Calculated properties

Y3InO6 [Ia-3], ion: H, by: interstitial, directions: 3 by r2SCAN (on a learned potential's structures, which DFT didn't relax again where its forces were small, with any size correction from that potential's own relaxations) → activation barrier for interstitial hydrogen migration in three dimensions 1.04 eV